Calculations on trigonal TiSiC2 in P3m1, trigonal with PET-OMAD-S (machine-learned potential) yield a conventional cell volume (Z = 2) of 92.95 Å³. With r²SCAN, we obtain for CdSb-type zinc monoarsenide a conventional cell volume of 310.7 Å³ and a number of atoms in the cell of 16. Calculations on beta-cristobalite silicon(IV) oxide in I-42d, tetragonal with GGA-PBEsol yield a conventional cell volume (12 atoms) of 181.9 Å³ and a volume per atom of 15.16 Å³. With GFN1-xTB (tight binding), we obtain for Pt in Fm-3m a conventional cell volume (4 atoms) of 69.13 Å³. Calculations on monoclinic Hf2Ta3VC6 in C2/m, monoclinic with PET-OMat-S (machine-learned potential) yield a conventional cell volume of 271.6 Å³, a number of atoms in the cell of 24 and a volume per atom of 11.32 Å³. Calculations on Hf2BiSb in P4mm with r²SCAN yield a conventional cell volume of 100.9 Å³ and a number of formula units Z of 1. Calculations on FeTi2P2Cl2 in Cm with GGA-PBE (remark: doubtful) yield a conventional cell volume (14 atoms) of 265.2 Å³. Calculations on orthorhombic PdNiSn2 in Pmn21, orthorhombic with GGA-PBEsol yield a conventional cell volume (8 atoms) of 141.6 Å³. With GGA-PBEsol, we obtain for In2NP in P3m1 a conventional cell volume of 239.5 Å³, a number of formula units Z of 3 and a volume per atom of 19.96 Å³. With r²SCAN, we obtain for cubic Zn3PbS4 in Pm-3m, cubic a conventional cell volume of 151.7 Å³ and a number of formula units Z of 1. Calculations on hexagonal PrPdPb in P-62m, hexagonal with r²SCAN yield a conventional cell volume (9 atoms) of 220.0 Å³. With HSE, we obtain for monoclinic MgHgZn3S3Te2 in Cm, monoclinic a conventional cell volume of 500.5 Å³ and a number of formula units Z of 2. With HSE06+D3(BJ), we obtain for rhombohedral ZnSe2C2O6F6 in R-3, rhombohedral a conventional cell volume (hexagonal axes, 51 atoms) of 730.5 Å³. With PBE+U, we obtain for K2Mn9O19 in C2/m a conventional cell volume of 713.4 Å³ and a number of formula units Z of 2. With GGA-PBEsol, we obtain for Hg2Cd3O5 in R3m a conventional cell volume (hexagonal axes, 30 atoms) of 505.9 Å³ and a volume per atom of 16.86 Å³. Calculations on cubic LaZn in Pm-3m, cubic with r²SCAN yield a conventional cell volume of 52.77 Å³ and a number of formula units Z of 1. With GFN1-xTB (tight binding), we obtain for trigonal InGaAlAs3 in P3m1, trigonal a conventional cell volume (Z = 1) of 143.1 Å³. With GGA-PBEsol, we obtain for KZn4Bi3 in P4/mmm a conventional cell volume (Z = 1) of 218.0 Å³. With GGA-PBEsol, we obtain for tetragonal ZrNbN in P4/nmm, tetragonal a conventional cell volume of 84.78 Å³ and a number of formula units Z of 2. With HSE, we obtain for ramsdellite titanium(IV) oxide in Pnma, orthorhombic a conventional cell volume (Z = 4) of 136.3 Å³ and a volume per atom of 11.36 Å³. Calculations on zinc-blende magnesium telluride with PBE+D3(BJ) yield a conventional cell volume of 263.4 Å³ and a number of atoms in the cell of 8. With LDA, we obtain for monoclinic ordered In0.25Ga0.75As in Cm, monoclinic a conventional cell volume (16 atoms) of 379.5 Å³. Calculations on monoclinic LaBiMgSiO6 in P21, monoclinic with r²SCAN yield a conventional cell volume (20 atoms) of 223.6 Å³. With r²SCAN, we obtain for hexagonal Zr2Fe3Ge in P63/mmc, hexagonal a conventional cell volume of 181.1 Å³, a number of atoms in the cell of 12 and a volume per atom of 15.09 Å³. Calculations on tetragonal LiTlMg4Zn2O8 in I4/mmm, tetragonal with r²SCAN yield a conventional cell volume (Z = 2) of 319.0 Å³. With PET-OMat-S (machine-learned potential), we obtain for hexagonal TiZrN2 in P-6m2, hexagonal a conventional cell volume of 43.64 Å³ and a number of formula units Z of 1. Calculations on tetragonal La4Ag3Au in P4/mmm, tetragonal with PET-OMat-S (machine-learned potential) yield a conventional cell volume of 223.4 Å³ and a number of atoms in the cell of 8. With r²SCAN, we obtain for tetragonal CoPd9Pt2 in P4/mmm, tetragonal a conventional cell volume of 177.2 Å³, a number of atoms in the cell of 12 and a volume per atom of 14.77 Å³. With LDA, we obtain for hexagonal ScSeH in P-6m2, hexagonal a conventional cell volume of 38.88 Å³, a number of formula units Z of 1 and a volume per atom of 12.96 Å³. Calculations on trigonal Mg2CdSeS2 in P3m1, trigonal with r2SCAN+rVV10 yield a conventional cell volume of 115.3 Å³ and a number of atoms in the cell of 6. With GGA-PBEsol, we obtain for NiCo6Pt in P-6m2 a conventional cell volume (8 atoms) of 88.35 Å³ and a volume per atom of 11.04 Å³. Calculations on tetragonal NbAl8 in I4/mmm, tetragonal with HSE yield a conventional cell volume (18 atoms) of 292.9 Å³ and a volume per atom of 16.27 Å³.